With r2SCAN+U, we obtain for WO3 [R3c, #161] a cell volume (hexagonal axes, 24 atoms) of 322.8 Å³.

Calculations on B1 AlN with rSCAN yield a volume of the unit cell (Z = 4) of 65.36 Å³ and a volume per atom of 8.170 Å³.

Calculations on Ca2NdCd2 [P4/mbm] with r2SCAN yield a unit cell volume (10 atoms) of 311.7 Å³.

Calculations on CrMoO6 [Pm, #6] with PBE+D3(BJ) yield a cell volume of 118.4 Å³ and a number of atoms in the cell of 8.

Calculations on Bi7Zn16AlV8O48 [P1] with r2SCAN yield a unit cell volume (Z = 1) of 1035 Å³ and a volume per atom of 12.94 Å³.

Calculations on Sn3FeMn2 [Cmmm, #65] with r2SCAN yield a unit cell volume of 232.7 Å³ and a number of atoms in the cell of 12.

Calculations on Fe2S3 [P2_1/m, #11] with PBEsol yield a volume of the unit cell (Z = 2) of 134.4 Å³.

Calculations on NiRh2Te4 [C2/m] with r2SCAN yield a cell volume V (14 atoms) of 303.7 Å³.

Calculations on ordered Mg0.75Hg0.25Se [P-43m, #215] with PET-OMAD-S (machine-learned potential) yield a volume of the conventional unit cell (8 atoms) of 214.3 Å³.

With PBEsol, we obtain for AgHf [P4/nmm, #129] a cell volume V (4 atoms) of 74.96 Å³.

Calculations on Ti3Pt4As4 [P-43m] with r2SCAN yield a volume of the unit cell (11 atoms) of 208.1 Å³.

Calculations on Au3Ag2MgSc [C2, #5] with N12 yield a volume of the conventional unit cell of 255.1 Å³ and a number of formula units Z of 2.

With r2SCANh, we obtain for Cd8Ag15NaSi8S32 [P1, #1] a conventional cell volume (64 atoms) of 1431 Å³.

With r2SCAN+rVV10, we obtain for NdNOF4 [P21/m] a volume of the unit cell (14 atoms) of 185.8 Å³.

With r2SCAN+D3(BJ), we obtain for 3R-NbS2 a unit cell volume (hexagonal axes) of 174.2 Å³ and a number of formula units Z of 3.

Calculations on rock-salt InN [Fm-3m] with LDA yield a unit cell volume of 98.14 Å³, a number of formula units Z of 4 and a volume per atom of 12.27 Å³.

Calculations on YSm2Cd [P4mm, #99] with PBEsol yield a volume of the conventional unit cell (4 atoms) of 120.5 Å³ and a volume per atom of 30.13 Å³.

Calculations on ordered Ge0.5Si0.5O2 [P2_1/c, #14] with PET-OMAD-S+D3(BJ) (machine-learned potential) yield a cell volume of 102.0 Å³ and a number of atoms in the cell of 12.

Calculations on CaSiAs2S6 [P1] with r2SCAN yield a conventional cell volume of 288.3 Å³ and a number of atoms in the cell of 10.

With MEAM (force field), we obtain for CuCo [Pmm2, #25] a conventional cell volume of 69.82 Å³ and a number of atoms in the cell of 6.

Calculations on ZrHfSn2O6 [P4/mmm, #123] with SevenNet-l3i5 (machine-learned potential) yield a unit cell volume of 145.1 Å³ and a number of formula units Z of 1.

With SCAN, we obtain for SrTiO3 [Amm2] a unit cell volume of 119.4 Å³ and a number of atoms in the cell of 10.

Calculations on double perovskite WNiBa2O6 with r2SCAN yield a conventional cell volume (40 atoms) of 525.6 Å³.

With r2SCAN, we obtain for TiV6Ga [F4132] a conventional cell volume of 897.3 Å³ and a number of formula units Z of 8.

Calculations on GaTi2 [Cmcm, #63] with PBEsol yield a unit-cell volume of 188.0 Å³ and a number of atoms in the cell of 12.

With r2SCAN+rVV10, we obtain for K2AuBi [Cmcm] a unit cell volume of 548.0 Å³ and a number of formula units Z of 4.

Calculations on FeV5 [Cmmm, #65] with r2SCAN yield a unit-cell volume of 150.1 Å³ and a number of atoms in the cell of 12.

Calculations on Sn2Cu2Pd [P-6m2, #187] with MS0 yield a unit cell volume (Z = 1) of 87.51 Å³.

Calculations on Sr5SeS3Te [Cm, #8] with PET-MAD-S 1.6 (machine-learned potential) yield a volume of the conventional unit cell (20 atoms) of 602.8 Å³.

Calculations on Hf4MnFe3 [P4/mmm] with PET-OMat-S (machine-learned potential) yield a conventional cell volume (8 atoms) of 123.5 Å³.

With HSE06, we obtain for K2TeI6 [I4/m, #87] a unit cell volume (18 atoms) of 794.6 Å³.

Calculations on V2GeC [P63/mmc] with r2SCAN+rVV10 yield a cell volume (Z = 2) of 93.12 Å³.